First-principles data

film of MgPd(110) (Pm-3m) on ZrO2(100) (P4_2/nmc) | r2SCAN+rVV10 with HSE06 band edges (remark: this method failed a lab check: a barrier's change between two metals on one substrate) | n-type Schottky barrier height: 1.53 eV | p-type Schottky barrier height: 4.16 eV
I4/mmm Gd2BiO2(001) on Pnma GdScO3(001) | r2SCAN+rVV10 with HSE06 band edges (remark: this method failed a lab check: a barrier's change between two metals on one substrate; 4f levels left out) | n-type Schottky barrier height: 2.05 eV | p-type Schottky barrier height: 4.24 eV
Pm-3m ErMg(100) on Pa-3 PtP2(100) | r2SCAN+rVV10 with HSE06 band edges (remark: this method failed a lab check: a barrier's change between two metals on one substrate; 4f levels left out) | n-type Schottky barrier height: 1.05 eV | p-type Schottky barrier height: 0.71 eV
Y3Si5/Si(100), with segregated Ir | r2SCAN with HSE06 band edges (remark: this method failed its lab check) | n-type Schottky barrier height: 0.34 eV | p-type Schottky barrier height: 0.78 eV
Cu(111) on a K-terminated KMgF3(001) substrate | r2SCAN+rVV10 with HSE06 band edges | n-type Schottky barrier height: 5.63 eV
YGa2 on Ge(111) | r2SCAN with HSE06 band edges (remark: this method failed its lab check) | n-type Schottky barrier height: 0.37 eV | p-type Schottky barrier height: 0.28 eV
film of Pt(100) (Fm-3m) on BaO(100) (Fm-3m) | r2SCAN+rVV10 with HSE06 band edges (remark: this method failed a lab check: a barrier's change between two metals on one substrate) | n-type Schottky barrier height: 0.873 eV | p-type Schottky barrier height: 2.35 eV
ZrSi2/Si(100), with segregated Sb | r2SCAN with HSE06 band edges (remark: this method failed its lab check) | n-type Schottky barrier height: 0.23 eV | p-type Schottky barrier height: 0.89 eV